First-principles data

Pu3BaRb4O12 (space group Im-3m) was studied in r2SCAN, where its E_above_hull equals 25 meV per atom, its atomization energy per atom equals 5.05 eV atom⁻¹, its D_calc equals 6.83 g/cm^3 and its heat of formation with spin-orbit effects included equals -2.670 eV atom⁻¹.

Within r2SCAN, silicon dioxide (SiO2) (space group C2/m) is found to have an E_above_hull of 17 meV per atom, an atomization energy per atom of 6.45 eV atom⁻¹ and a D_calc of 1.71 g/cm^3. In experiments on SiO2 (hexagonal), the density is 2650 kg/m³ (298 K). In experiments on SiO2 (quartz, P3121), the cohesive energy is 446 kcal/mol (298 K).

Within r2SCAN, ScSrKSi2O7 (space group P21/c) is found to have an E_above_hull of 0.0 meV per atom, an atomization energy per atom of 6.22 eV atom⁻¹ and a D_calc of 3.59 g/cm^3.

Within r2SCAN+U+rVV10, TlCoSbCl6 (space group P312) is found to have an E_above_hull of 60 meV per atom, a D_calc of 3.78 g/cm^3 and a heat of formation with spin-orbit effects included of -0.987 eV atom⁻¹.